Q: What does r²SCAN+rVV10 give for olivine-type Ca2GeS4 (at 600 K)?
A: The third-order force as a percentage of the second-order force for classical thermal displacements is 26, the percent 4-phonon contribution to τ⁻¹ of heat-carrying phonons is 15 and the coherence contribution to lattice thermal conductivity in percent is 20.

Q: What does r²SCAN+rVV10 give for TlRe3Se4Cl2 (P-1) (at 600 K)?
A: The third-order force as a percentage of the second-order force for classical thermal displacements is 18, the percent 4-phonon contribution to τ⁻¹ of heat-carrying phonons is 28 and the coherence contribution to lattice thermal conductivity in percent is 38.

Q: What does r²SCAN+U give for triclinic Ni1 O8 V3 (P1) (at 300 K)?
A: The third-order force as a percentage of the second-order force for classical thermal displacements is 15, the percent 4-phonon contribution to τ⁻¹ of heat-carrying phonons is 7 and the coherence contribution to lattice thermal conductivity in percent is 12.

Q: What does r²SCAN+U give for tetragonal cerium oxychloride (P4/nmm) (at 300 K)?
A: The third-order force as a percentage of the second-order force for classical thermal displacements is 13, the percent 4-phonon contribution to τ⁻¹ of heat-carrying phonons is 9 and the coherence contribution to lattice thermal conductivity in percent is 3.

Q: What does r2SCAN meta-GGA give for FeSi-type OsSi (P213) (at 300 K)?
A: The third-order force as a percentage of the second-order force for classical thermal displacements is 12, the percent 4-phonon contribution to τ⁻¹ of heat-carrying phonons is 5 and the coherence contribution to lattice thermal conductivity in percent is 0.00.

Q: What does r²SCAN+rVV10 give for Ba4Fe2S4I5 (I4/m) (at 300 K)?
A: The third-order force as a percentage of the second-order force for classical thermal displacements is 19, the percent 4-phonon contribution to τ⁻¹ of heat-carrying phonons is 12 and the coherence contribution to lattice thermal conductivity in percent is 13.

Task: estimate the r²SCAN+rVV10 result for monoclinic Ge1 Se1 Te1 (C2/m) (at 300 K).
Answer: third-order force as a percentage of the second-order force for classical thermal displacements 20, percent 4-phonon contribution to τ⁻¹ of heat-carrying phonons 12 and coherence contribution to lattice thermal conductivity in percent 4

Q: What does r2SCAN meta-GGA give for cubic Cr4 Mg1 Mn1 Se8 (F-43m) (at 300 K)?
A: The third-order force as a percentage of the second-order force for classical thermal displacements is 17, the percent 4-phonon contribution to τ⁻¹ of heat-carrying phonons is 5 and the coherence contribution to lattice thermal conductivity in percent is 2.